Simulation summary

According to r²SCAN, CuLiO2 (No. 12) has a hole eff. mass (a direction) of 1.6 m₀, a hole effective mass along b of 1.9 m₀ and a hole effective mass perpendicular to the ab plane of 8.6 m₀.
According to r²SCAN, W2AcNaO8 (No. 82) has a hole eff. mass (ab plane) of 2.9 m₀ and an effective mass of holes in the c direction of 14 m₀.
At the r²SCAN level, ZrHf2Li6N6 (No. 162) shows a hole eff. mass (ab plane) of 0.44 m₀ and an effective mass of holes in the c direction of 3.2 m₀.
According to r²SCAN, K2PdSe2O8 (No. 2) has a hole eff. mass (a direction) of 4.8 m₀.
At the r²SCAN+rVV10 level, Bi2Pb2RbCs (No. 44) shows a hole effective mass along b of 0.10 m₀ and an effective mass of holes in the c direction of 3.5 m₀.
According to r²SCAN, Er2MoO6 (C2/c) has an effective mass of holes in the c direction of 0.75 m₀.
According to r²SCAN+rVV10, C18H14CuN8 (No. 2) has a hole effective mass along b of 6.0 m₀.
According to r²SCAN, CaC4O4 (No. 141) has a hole eff. mass (ab plane) of 4.2 m₀ and an effective mass of holes in the c direction of 4.0 m₀.
At the r²SCAN+rVV10 level, BiLi2K (No. 59) shows a hole eff. mass (a direction) of 0.14 m₀, a hole effective mass along b of 0.76 m₀ and an effective mass of holes in the c direction of 6.0 m₀.
At the r²SCAN+U level, Mn3Ag2Cl8 (No. 166) shows a hole eff. mass (ab plane) of 4.4 m₀ and an effective mass of holes in the c direction of 3.4 m₀.
According to r²SCAN+rVV10, Na2KRbS2 (No. 99) has a hole eff. mass (ab plane) of 1.7 m₀ and an effective mass of holes in the c direction of 11 m₀.
According to r²SCAN, KMgCl3 (Pnma) has a hole effective mass along b of 1.8 m₀, an effective mass of holes in the c direction of 3.4 m₀ and a hole eff. mass (a direction) of 3.5 m₀.
According to r²SCAN+rVV10, C3H5N2NaO4S (No. 14) has a hole effective mass along b of 18 m₀ and a hole effective mass at 16 degrees from the crystallographic c direction of 21 m₀.
According to r²SCAN+rVV10, ZrNa2Cs2Te4 (No. 21) has a hole effective mass along b of 0.73 m₀, a hole eff. mass (a direction) of 1.1 m₀ and an effective mass of holes in the c direction of 1.3 m₀.
According to r²SCAN+rVV10, CdBeTe2 (Pna21) has a hole eff. mass (a direction) of 0.48 m₀, a hole effective mass along b of 0.66 m₀ and an effective mass of holes in the c direction of 1.1 m₀.
According to r²SCAN+rVV10, TaTlBr6 (No. 15) has a hole effective mass at 21° from [10−1] of 1.1 m₀, a hole effective mass along b of 1.7 m₀ and a hole effective mass at 16° from [101] of 2.6 m₀.
At the r²SCAN+rVV10 level, Ga2HgCsBr8 (No. 148) shows a hole eff. mass (ab plane) of 4.8 m₀.
At the r²SCAN+U+rVV10 level, Mn2RbCs3Br8 (No. 164) shows a hole eff. mass (ab plane) of 4.1 m₀.
According to r²SCAN+U, MoScCa2O6 (No. 14) has a valence-band hole effective mass at an angle of 9° to the reciprocal axis c* of 1.9 m₀, a hole effective mass along b of 2.4 m₀ and a hole effective mass m_h* at 9° from [100] of 6.3 m₀.
According to r²SCAN, CuSrAs (No. 109) has a hole eff. mass (ab plane) of 0.58 m₀ and an effective mass of holes in the c direction of 0.35 m₀.
At the r²SCAN+rVV10 level, SnInBr2F (No. 11) shows a hole effective mass along b of 0.38 m₀, a hole effective mass m_h* at 5° from [100] of 0.53 m₀ and a valence-band hole effective mass at an angle of 5° to the reciprocal axis c* of 6.5 m₀.
At the r²SCAN+rVV10 level, Re2HgSrO8 (No. 12) shows an effective mass of holes in the c direction of 4.6 m₀, a hole eff. mass (a direction) of 10 m₀ and a hole effective mass along b of 12 m₀.
According to r²SCAN+rVV10, LuRbSe2 (No. 194) has a hole eff. mass (ab plane) of 0.52 m₀.
At the r²SCAN+rVV10 level, C5H9NO4 (No. 72) shows an effective mass of holes in the c direction of 8.8 m₀, a hole effective mass along b of 9.7 m₀ and a hole eff. mass (a direction) of 21 m₀.